Formula & Symmetry & System & Method & Result \\
\hline
HfTaV & #74 & - & DFT (PBEsol) & electronic DOS in a window of about ±0.2 eV centered on the Fermi energy 2.075 states/eV per atom; Hill shear modulus 21.40 GPa; aggregate Young's modulus Y (VRH) 61.47 GPa; directionally averaged bare plasma frequency 3.913 eV; direction-averaged ρλ 7.253 10⁻¹⁶ Ω m²; ν$_{VRH}$ 0.436 \\
Ge$_{0.15625}$Si$_{0.84375}$/Sn$_{0.03125}$Si$_{0.96875}$ heterostructure, pseudomorphic on Si(110) & - & - & HSE06 + SOC & conduction-band offset (Sn0.03125Si0.96875 minus Ge0.15625Si0.84375) -0.0683 eV; valence-band offset (Ge0.15625Si0.84375 minus Sn0.03125Si0.96875) 0.0227 eV; theoretical band gap E$_g$ of Ge0.15625Si0.84375 0.993 eV; theoretical band gap E$_g$ of Sn0.03125Si0.96875 0.948 eV \\
Ti$_6$CdSn & #25 & - & PET-OMAD-S (machine-learned potential) & Hill shear modulus 40.25 GPa; aggregate Young's modulus Y (VRH) 107.7 GPa; ν$_{VRH}$ 0.338; polycrystalline longitudinal sound velocity 5.146 km/s; polycrystalline transverse sound velocity 2.544 km/s; Debye temperature derived from elastic moduli 328.8 K \\
TaAl$_2$ & #65 & - & r2SCAN meta-GGA & lowest optical-branch frequency at the BZ center (negative for an imaginary mode) 121.7 cm-1 \\
calcium magnesium orthosilicate olivine & - & Vac$_{Mg}^{0}$, Mg-rich & r2SCAN meta-GGA & unrelaxed E$_{form}$ 10.34 eV; change in total magnetic moment 2 Bohr magnetons \\
Hf3PtS4Te4 & P2/m & sheet, 1 layer & HSE06+D3(BJ) & theoretical bandgap 0.0 eV \\
Nb$_2$NiP & #11 & - & r2SCAN meta-GGA & elastic stiffness C46 -15.1 GPa \\
Cu$_3$Sn & #194 & - & DFT (PBEsol) & lowest optical-branch frequency at the BZ center (negative for an imaginary mode) 85.05 cm-1 \\